First-principles data

| Compound | Symmetry | Functional | Remark | Bulk modulus [GPa] |
|---|---|---|---|---|
| rhombohedral SnCdPb2S4 | R-3m, no. 166 | PBEsol | - | 66 |
| Fe7Ta6 mu phase | - | r2SCAN | - | 194 |
| CdIn4Sb4Se | R3m | SevenNet-l3i5 (machine-learned potential) | - | 39 |
| monoclinic ZnGeSbAs | Cc, no. 9 | r2SCAN+rVV10 | - | 63 |
| orthorhombic Pd4W3V5 | Imm2, no. 44 | PET-OMat-S (machine-learned potential) | - | 199 |
| cubic PdHf3 | Pm-3n, no. 223 | PET-OMat-S (machine-learned potential) | - | 119 |
| tetragonal MoMgSc | P4/nmm, no. 129 | r2SCAN | - | 74 |
| trigonal InAl5Sb2As4 | P3m1, no. 156 | PET-OMat-S+D3(BJ) (machine-learned potential) | - | 61 |
| LaPbO2Cl | I4mm | PBEsol | - | 37 |
| trigonal Ta6CN2 | P312, no. 149 | PBEsol | - | 299 |
| NbNiRhIr | Pmmm | r2SCAN | - | 272 |
| monoclinic AlLa2Ge2 | C2/c, no. 15 | r2SCAN+rVV10 | - | 73 |
| orthorhombic GaInSr2O5 | Cmc2_1, no. 36 | r2SCAN | - | 110 |
| Cs2Mn(SO4)F3 | P21/c | r2SCAN+U | - | 29 |
| orthorhombic Cd5Ag4Ba2 | Fmmm, no. 69 | r2SCAN | - | 47 |
| tetragonal NiMnZr6 | I4/mmm, no. 139 | MACE-MPA-0 (machine-learned potential) | - | 102 |
| cubic AuRuSc2 | Fm-3m, no. 225 | r2SCAN | - | 137 |
| rhombohedral Sc2GeS | R-3m, no. 166 | r2SCAN | - | 86 |
| rhombohedral Ni3Ru2Co2 | R3m, no. 160 | SevenNet-l3i5 (machine-learned potential) | - | 192 |
| triclinic C10H8N2O7P2Sn3 | P-1, no. 2 | r2SCAN+rVV10 | - | 18 |
| cubic Bi2BaCsO6 | Fm-3m, no. 225 | r2SCAN+rVV10 | - | 124 |
| tetragonal AlCrAc2O6 | P4/mmm, no. 123 | HSE06 | not the ground state | 201 |
| monoclinic SnNb2Hf | P2_1/m, no. 11 | PET-OMAD-S (machine-learned potential) | doubtful | 133 |
| tetragonal Ga3ZnIr4Ca2 | P-4m2, no. 115 | MACE-MPA-0 (machine-learned potential) | - | 106 |